Calculations on TiVAl2 [I4/mmm, no. 139] with r2SCAN meta-GGA yield a titanium electric field gradient (V_zz) of 3.36 ×10²¹ V/m², an EFG asymmetry parameter η at the Ti site of 0.00, a modulus of the titanium nuclear quadrupole coupling e²Qq/h of 20.1 MHz, a highest Ti NQR frequency of 4.30 MHz, a vanadium electric field gradient (V_zz) of 1.44 ×10²¹ V/m² and an EFG asymmetry parameter η at the V site of 0.00.

Calculations on a half-Heusler LiAlGe(110)/monoclinic Ga2O3(100) stack with r²SCAN+rVV10 with HSE06 band edges yield a VBO (LiAlGe relative to Ga2O3) of 4.37 eV and a CBO (LiAlGe relative to Ga2O3) of 0.523 eV.

With r2SCAN meta-GGA, we obtain for Zr2CuN [Cmcm, no. 63] a K_0 of 166 GPa.

Calculations on Pd4Pt5Cu2 [C2/m, no. 12] with r2SCAN meta-GGA yield an ε_1 at 633 nm of -20 and an Im(ε) at 633 nm of 22.

Calculations on Ag2Cu2F7 [Fd-3m, no. 227] with r2SCAN meta-GGA yield a magnetic moment at the Ag site of 0.14 μB and a magnetic moment at the Cu site of 0.95 μB.

Calculations on Sr2PtGa [P21/m] with r2SCAN meta-GGA yield a N(E_F) of 0.51 per eV per atom.

Calculations on Ba8Rh2F [C2/m] with r²SCAN+rVV10 yield a formation energy from the elements of -0.65 eV/atom.

With r²SCAN+rVV10 with HSE06 band edges, we obtain for an orthorhombic FeP2(010)/monoclinic ZrO2(110) stack a VBO (FeP2 relative to ZrO2) of 2.77 eV and a CBO (FeP2 relative to ZrO2) of -0.82 eV.

Calculations on Sc2PtB6 [Pbam, no. 55] with r2SCAN meta-GGA yield a N(E_F) of 0.26 per eV per atom.

Calculations on a monoclinic Zn3Mo2O9(001)/tetragonal SrWO4(112) stack with r²SCAN+rVV10 with HSE06 band edges yield a VBO (Zn3Mo2O9 relative to SrWO4) of 1.04 eV and a CBO (Zn3Mo2O9 relative to SrWO4) of -0.502 eV.

Calculations on Ti5Ta2Al2 [C2/m, no. 12] with r2SCAN meta-GGA yield a ρλ along the worst axis of 40.7 ×10⁻¹⁶ Ω m².

With r2SCAN meta-GGA, we obtain for monoclinic Sr2ScSbO6 a root-mean-square displacement of strontium atoms along a at 298 K of 0.081 Å, a b-axis RMS displacement of Sr at 298 K of 0.087 Å, a u_rms,∥c(Sr, 298 K) of 0.082 Å, a root-mean-square displacement of scandium atoms along a at 298 K of 0.060 Å, a b-axis RMS displacement of Sc at 298 K of 0.059 Å and a u_rms,∥c(Sc, 298 K) of 0.060 Å.

Calculations on indium(III) bromide [C2/m, no. 12] with r²SCAN+rVV10 and r²SCAN yield an effective longitudinal optical phonon frequency of 21 meV.

With HSE06+SOC, we obtain for holes in Zn3Al2SeS5 [R3, no. 146] a maximum S²σ/τ at 300 K of 10 ×10¹⁰ W/(m K² s), a maximum S²σ/τ at 600 K of 21 ×10¹⁰ W/(m K² s) and a maximum S²σ/τ at 900 K of 29 ×10¹⁰ W/(m K² s).

With r²SCAN+rVV10, we obtain for an orthorhombic SiS2(100)/rhombohedral Bi2Te2S(0001) stack an ideal work of separation (W_sep) of 0.133 J/m2, a shortest interatomic distance across the interface of 3.74 Å and an interface dipole barrier of -0.0309 eV.

Calculations on ScGaAl2S6 [C2/c, no. 15] (temp. 300 K) with r2SCAN meta-GGA yield a phonon frequency below which 50% of the heat is carried of 49 cm^-1 and a phonon frequency below which 90% of the heat is carried of 306 cm^-1.

With r2SCAN meta-GGA, we obtain for the (101) facet of ThCr2Si2-type BaCo2As2 [I4/mmm, no. 139] (terminated by a half layer of Ba, with Co beneath) a workfunction of 2.31 eV.

With r²SCAN+rVV10, we obtain for TlSe-type KInS2 (remark: doubtful: it includes the strain energy of another functional's geometry) a formation energy from the elements of -1.19 eV/atom.

Calculations on a rhombohedral KPrS2(0001)/hexagonal Li3P(0001) stack with r²SCAN+rVV10 yield an ideal work of separation (W_sep) of 0.509 J/m2, a shortest interatomic distance across the interface of 2.52 Å and an interface dipole barrier of -2.51 eV.

With r2SCAN meta-GGA, we obtain for the (10-10) facet of NiAs-type scandium monotelluride a specific surface energy of 0.64 J/m2.

Calculations on BeCdGeS3O [P1] (-1% biaxial strain in the (010) plane) with HSE06 hybrid DFT yield a theoretical smallest valence-to-conduction band gap at the same k-point of 3.131 eV.

Calculations on Ti4MnRu5 [P4/mmm, no. 123] with r2SCAN meta-GGA yield a mean atomic volume of 14.3 Å³ per atom.

Calculations on Ti3Ir2Zn [P4/mmm, no. 123] with r2SCAN meta-GGA yield an ε_1 at 633 nm of 0.48 and an Im(ε) at 633 nm of 20.

With r²SCAN+rVV10, we obtain for CaGa2Te4 [Cccm, no. 66] a single-crystal elastic constant C44 of 7.4 GPa, a single-crystal elastic constant C55 of 19.4 GPa and a single-crystal elastic constant C66 of 22.7 GPa.

Calculations on MnAgIn2Te4 [I-42m, no. 121] (ε_biax = +3% in the (001) plane, all other strains zero) with HSE06 hybrid DFT yield a DOS within ~0.2 eV of E_F of 0.313 states/eV per atom, a spin polarization near the Fermi level of -50.08 % and a maximum local spin moment of 4.494 μB.

With DD-r²SCANH, we obtain for Cu2SbPS8 [C2] a theoretical smallest valence-to-conduction band gap at the same k-point of 1.907 eV.

With r2SCAN meta-GGA, we obtain for the (101) facet of beta-cristobalite-type germanium dioxide [I-42d, no. 122] a specific surface energy of 0.68 J/m2.

Calculations on BaSnSi3O9 [P-6c2] with r2SCAN meta-GGA (remark: signs depend on the cell's orientation) yield an ionic contribution to the Pockels coefficient r22 of -0.70 pm/V.

Calculations on Sb on Sn's site in Ag2HgSnTe2S2 [C2] (in the growth that favours it most) with r²SCAN+rVV10 with HSE06 band edges yield a formation energy (charge +1, Fermi level at VBM) of 0.04 eV.

With r2SCAN meta-GGA, we obtain for DyRh2Ge2 [I4/mmm, no. 139] a single-crystal elastic constant C11 of 227 GPa, a single-crystal elastic constant C12 of 116 GPa, a single-crystal elastic constant C13 of 103 GPa, a single-crystal elastic constant C33 of 234 GPa, a single-crystal elastic constant C44 of 71.0 GPa and a single-crystal elastic constant C66 of 101 GPa.

With HSE06 hybrid DFT, we obtain for Cd3SnCl8 [R-3m, no. 166] a theoretical monolayer energy gap of 3.75 eV.

With r2SCAN meta-GGA, we obtain for La2RhCuGe4 [Amm2, no. 38] a single-crystal elastic constant C11 of 141 GPa, a single-crystal elastic constant C12 of 70.8 GPa, a single-crystal elastic constant C13 of 79.9 GPa, a single-crystal elastic constant C22 of 135 GPa, a single-crystal elastic constant C23 of 65.8 GPa and a single-crystal elastic constant C33 of 166 GPa.